Calculated properties

Task: estimate the r²SCAN with HSE06 band edges result for an antimony-for-germanium substitution in pyrochlore yttrium pyrogermanate (space group Fd-3m).
Answer: unpaired electrons (charge +1) 0.00, unpaired electrons (charge 0) 1 and unpaired electrons (charge -1) 0.00

Task: estimate the r²SCAN with HSE06 band edges result for a silicon-for-phosphorus substitution in ZnSnP<sub>14</sub> (space group Pnma) (site 8d at 0.02 0.58 0.85).
Answer: unpaired electrons (charge +1) 0.00, unpaired electrons (charge 0) 1 and unpaired electrons (charge -1) 0.00

Task: estimate the r²SCAN+rVV10 with HSE06 band edges result for a fluorine-for-oxygen substitution in palladium(II) nitrate (Pd(NO<sub>3</sub>)<sub>2</sub>) (space group P2<sub>1</sub>/c) (site 4e at 0.03 0.19 0.21) (remark: further charges may be stable).
Answer: unpaired electrons (charge 0) 1 and unpaired electrons (charge -1) 0.00

Q: What does r²SCAN with HSE06 band edges give for interstitial Li in SiO2 (space group C2221) (remark: further charges may be stable)?
A: The unpaired electrons (charge +1) is 0.00 and the unpaired electrons (charge 0) is 1.

Q: What does r²SCAN with HSE06 band edges give for vanadium on the calcium site in calcium pyrovanadate (Ca<sub>2</sub>V<sub>2</sub>O<sub>7</sub>) (space group C2/m)?
A: The unpaired electrons (charge +3) is 0.00, the unpaired electrons (charge +2) is 1, the unpaired electrons (charge +1) is 2 and the unpaired electrons (charge 0) is 3.

Q: What does r²SCAN with HSE06 band edges give for a nitrogen-for-oxygen substitution in Ba<sub>2</sub>Ca(BO<sub>3</sub>)<sub>2</sub> (space group C2/m) (site 8j at 0.02 0.28 0.27)?
A: The unpaired electrons (charge +1) is 2, the unpaired electrons (charge 0) is 1 and the unpaired electrons (charge -1) is 0.00.

Q: What does r²SCAN+rVV10 with HSE06 band edges give for a sulfur-for-chlorine substitution in actinium chloride (AcCl<sub>3</sub>) (space group P6<sub>3</sub>/m)?
A: The unpaired electrons (charge +3) is 0.00, the unpaired electrons (charge +1) is 0.00, the unpaired electrons (charge 0) is 1 and the unpaired electrons (charge -1) is 0.00.

Task: estimate the r²SCAN+rVV10 with HSE06 band edges result for a tin-for-antimony substitution in Ge<sub>3</sub>Sb<sub>2</sub>O<sub>9</sub> (space group P6<sub>3</sub>/m).
Answer: unpaired electrons (charge +1) 0.00, unpaired electrons (charge 0) 1 and unpaired electrons (charge -1) 0.00